| crystal | space group | system | method | remark | result |
|---|---|---|---|---|---|
| TiMoZn6 | P4/mmm | - | r2SCAN meta-GGA | - | elastic constant (C11) 199 GPa; elastic constant (C12) 110 GPa; elastic constant (C13) 92.3 GPa; elastic constant (C33) 208 GPa; elastic constant (C44) 94.2 GPa; elastic constant (C66) 100 GPa |
| Ti3Mn2Ge3 (titanium manganese germanide) | P6_3/mcm, #193 | - | r2SCAN meta-GGA | - | states at the Fermi level 0.36 per eV per atom |
| intermetallic MoPtNi2 | Pmm2, #25 | - | DFT (PBEsol) | - | lowest optical phonon at the zone centre (negative if imaginary) 108.6 cm⁻¹; electron-phonon coupling constant λ 0.560; electrons' mean free path at 300 K 3.099 nm |
| intermetallic Mn2Ru | Cmcm, #63 | - | r2SCAN meta-GGA | - | interband ε2 (3 eV) 21; interband ε2 (5 eV) 8.5 |
| ZnAlBS4 | I-4, #82 | at 300 kelvin | r2SCAN meta-GGA | - | lattice thermal conductivity 14 W/(m K); isotopically pure lattice thermal conductivity 15 W/(m K); lattice thermal conductivity in 100 nm grains 5.4 W/(m K); lattice thermal diffusivity 8.0 mm²/s; isochoric heat capacity 1.78 MJ/(m³ K); heat capacity weighted anharmonic linewidth percent of frequency 1.0 |
| K4CaMn3F12 (potassium calcium manganese fluoride) | Im-3m, #229 | - | r2SCAN+U | - | mean Bader charge (K) 0.90 e; mean Bader charge (Ca) 1.65 e; mean Bader charge (Mn) 1.64 e; mean Bader charge (F) -0.85 e |
| CuPdSe4 (copper palladium selenide) | C2/m, #12 | - | r2SCAN meta-GGA | - | resistivity times mean free path along worst axis 29.7 ×10⁻¹⁶ Ω m² |
| Mo2In2C (molybdenum indium carbide) | P6_3/mmc, #194 | biaxial ε∥ = +1%, (0001) plane | DFT (PBEsol) | - | density of states within about 0.2 eV of the Fermi level 0.524 states/eV per atom; energy relative to the unstrained cell 2.708 meV/atom; mean in-plane stress, positive in tension 2.748 GPa |
| HfVS3Te | P3m1 | -3% biaxial strain in the (0001) plane | PBEsol+DMFT | - | largest lasting moment of a d shell in the paramagnet 1.072 μB; largest instantaneous moment of a d shell 2.095 μB; mass enhancement of the quasiparticles 2.090 |
| BaRhO3 (barium rhodate) | P6_3/mmc, #194 | - | r2SCAN meta-GGA | - | colour CIELAB (L*) 50; colour CIELAB (a*) -2; colour CIELAB (b*) -4; colour CIELAB (C*) 4 |
| SrLu2O4 | Pnma | Cl on O's site, site 4c at 0.48 0.25 0.28, in the growth that favours it most | r2SCAN with HSE06 band edges | further charges may be stable | formation energy with Fermi level at valence band top (charge +1) -1.70 eV |
| Sr2NiSi (strontium nickel silicide) | R3m, #160 | - | r2SCAN meta-GGA | - | width of the hyperbolic range of photon energy 0.35 eV; chroma C* 5; lightness L* 74.9; redness a* 2; yellowness b* 5; least plasma energy over polarisations 0.83 eV |
| HZn2PO5 | P-1, #2 | - | PBEsol+D3 | - | calculated band gap 3.4 eV |
| ZnAlPSe | R3m, #160 | (01-18) surface plane, terminated by ZnAlPSe over ZnAlPSe, from the bulk band edges | HSE06 hybrid DFT | - | surface electron affinity 3.5 eV |
| ZrRhSi (zirconium rhodium silicide) | P-62m, #189 | spin-orbit: if heavy | r2SCAN with the coupling to phonons | - | Sommerfeld coefficient γ in r2SCAN, with any correction for spin-orbit coupling 8.43 mJ/(mol K²) |
| Ba4CoCuO6 | C2/m | - | r2SCAN meta-GGA | - | lowest optical phonon at the zone centre (negative if imaginary) 74.42 cm⁻¹ |